HSE06 run on RbBF₄ (I-4, no. 82) finished: unit cell volume = 197.3 Å³, number of atoms in the cell = 12
PBEsol run on InAlCTe (R3m) finished: volume of the conventional unit cell (hexagonal axes) = 241.9 Å³, number of formula units Z = 3, volume per atom = 20.16 Å³